According to DFT (r2SCAN), Re4YSi2 in P4_2/mnm, #136 has a color coordinate L* of 75, an a* value of 0.00, a yellowness (b*) of -5 and a C* value in CIELAB color space of 5.
At the DFT (r2SCAN) level, GaZn7Ag4Mg4 in Immm, #71 (middle pair) shows a d_min(Ga–Ga) of 3.964 angstrom.
According to DFT-PBEsol, TiGeO4 in Cmmm, #65 (temperature: 300, grain: 20) has a κL in the highest-conductivity direction (BTE, PBEsol, 300 K) of 24.64 W/mK, a PBEsol-BTE mean phonon thermal conductivity at 300 K neglecting phonon-isotope scattering of 16.97 W/mK, a 4ph share of the total scattering rate of heat-carrying phonons in a PBEsol phonon BTE calculation at 300 K of 7.3 %, a phonon mean free path at 50% cumulative lattice thermal conductivity at 300 K (BTE, PBEsol) of 20.4 nm, a lattice thermal conductivity along the a axis at 300 K from the Boltzmann transport equation with the PBEsol functional of 10.82 W/mK and a PBEsol phonon thermal conductivity in the b direction at 300 K from Boltzmann transport theory of 14.70 W/mK.
At the DFT (r2SCAN) level, Au4Ba3Ge2 in C2/m, #12 shows a modulus of rigidity of 19.8 GPa, an E-modulus of 52.9 GPa, a Poisson's ratio (μ) of 0.34, a theoretical density of 8.74 g/cm³, a hydrostatic bulk modulus of 51.5 GPa and a universal anisotropy index A^U of 0.47.
According to DFT (r2SCAN), Ga9Zn2Y3 in Immm, #71 has an unscreened plasma frequency of 4.34 eV, an RMS Fermi velocity of 7.50 ×10⁵ m/s, a ρ0λ product of 21.4 ×10⁻¹⁶ Ω m², a lowest free-carrier plasma energy of 4.13 eV, a highest plasma frequency ωp in any direction of 4.45 eV and a figure of merit ρλ along the optimal transport axis of 19.4 ×10⁻¹⁶ Ω m².
According to DFT (r2SCAN), Pr21Fe8C12Bi7 in Fm-3m has a nearest-neighbour bond length d(Fe–C) of 1.92 angstrom, a nearest-neighbour bond length d(Pr–C) of 2.55 angstrom and a nearest-neighbour bond length d(Pr–Bi) of 3.41 angstrom.
According to r2SCAN+rVV10, technetium tetrachloride in Pbca, #61 has a nearest-neighbour bond length d(Tc–Cl) of 2.24 angstrom.
According to DFT (r2SCAN), Zn4La3Ge4 in Immm, #71 has an unscreened Drude plasma frequency ħω_p of 2.97 eV, a minimum unscreened ħω_p over polarizations of 2.83 eV, a lowest plasmon energy of 13.89 eV, a solar absorptance of an opaque sample of 49 %, a VLT (10 nm film) of 22 % and a hyperbolic spectral bandwidth Δ(ħω) of 0.00 eV.